{"compound": "Cu2Ni3Pd2", "space_group": "Cm", "method": "MACE-MPA-0 (machine-learned potential)", "cell volume V [Å³]": 176.6, "number of atoms in the cell": 14}
{"compound": "rhombohedral Bi2SeTe2", "space_group": "R3m", "method": "PBE+D3(BJ)", "cell volume V (hexagonal axes) [Å³]": 472.2, "number of atoms in the cell": 15}
{"compound": "trigonal Mo2RhS2Se4", "space_group": "P3m1", "method": "rVV10", "cell volume V [Å³]": 189.8, "number of atoms in the cell": 9}
{"compound": "face-centered cubic Pt", "method": "LDA", "cell volume V [Å³]": 58.82, "number of atoms in the cell": 4}